| compound | space group | case | theory | result | observed |
|---|---|---|---|---|---|
| Ca4N2S | Cmcm | at 600 K | DFT (r2SCAN) | lattice thermal conductivity 2.2 W/(m K); isotopically pure lattice thermal conductivity 2.2 W/(m K); lattice thermal conductivity in 100 nm grains 2.0 W/(m K); lattice thermal diffusivity 1.1 mm²/s; isochoric heat capacity 2.12 MJ/(m³ K); heat capacity weighted anharmonic linewidth percent of frequency 5.9 | - |
| Sr₂Rh₃PdGa₄ | #115 | - | DFT (r2SCAN) | absorption of a small sphere in water (400 to 700 nm) 22 μm²/μm³; absorption of a small sphere in water (700 to 1350 nm) 4.7 μm²/μm³ | - |
| A-type Y₂O₃ | #164 | - | r2SCAN, of the electrons alone, at long wavelengths | birefringence 0.050; refractive index 2.028 | Y2O3 (Ia-3): refractive index = 1.92 (mean index) |
| SrThBr₆ | #51 | - | r2SCAN+rVV10 shifted to the HSE06 gap | onset of direct absorption at 1 per μm 4.13 eV; calculated onset above band gap 0.33 eV; onset of direct absorption at 10 per μm 4.31 eV; direct absorption at 589 nm 0.00 per μm; efficiency of an ideal solar cell 0.5 μm thick by direct absorption 0.0 % | - |
| Rb₂CdZn₂S₄ | #12 | - | r2SCAN+rVV10 | hole mass (along b) 0.36 m_e; hole mass (at 9° from the normal to the ab plane) 14 m_e; hole mass (at 9° from a) 32 m_e | - |
| cubic CaTiO₃ | - | - | GW (G₀W₀@r2SCAN) | calculated band gap 3.7 eV | CaTiO3 (Pnma): band gap = 3.4 eV (ceramic, approximate) |
| KPaVO₅ | #15 | - | DFT (r2SCAN) | electrons per atom (filled shells, V 3d) 3.0; band centre from the valence band top (filled shells, V 3d) -4.58 eV; electrons per atom (filled shells, O 2p) 4.7; band centre from the valence band top (filled shells, O 2p) -4.78 eV | - |
| BaCaTe2 | R-3m | - | r2SCAN+rVV10 | nearest neighbours (Ca–Te) 3.23 Å; nearest neighbours (Ba–Te) 3.46 Å | - |
| YAu₂In | #194 | - | DFT (r2SCAN) | states at the Fermi level per eV per atom of its element (Y 4d) 0.80; states at the Fermi level per eV per atom of its element (Au 5d) 0.11; states at the Fermi level per eV per atom of its element (In 5s) 0.040; states at the Fermi level per eV per atom of its element (In 5p) 0.57 | - |
| NaGd(SO₄)₂ | #11 | - | DFT (r2SCAN) | other spins edge below the valence band top 0.01 eV; other spins edge above the conduction band bottom 1.52 eV | - |
| LaScO3 | P63/mmc | - | DFT (r2SCAN) | bulk over shear modulus 2.34; longitudinal sound speed 6.74 km/s; transverse sound speed 3.51 km/s; mean sound speed 3.93 km/s; Debye temperature 474 K; minimum lattice thermal conductivity 1.3 W/(m K) | - |
| In₂Se₃ | #164 | inner-shell 3d electrons of Se atoms, reference: 2H-NbSe2, in space group 194 | DFT (r2SCAN) | binding energy from the valence band top 52.84 eV; binding energy shift -0.26 eV; initial state part of the shift -0.60 eV; screening part of the shift 0.35 eV | - |